First-principles data

cubic Mg₇Au (Fm3̄m) by DFT-r2SCAN → volume-normalized absorption cross section of a small nanosphere in water (400–700 nm) 6.9 μm²/μm³, volume-normalized absorption cross section of a small nanosphere in water (700–1350 nm) 1.5 μm²/μm³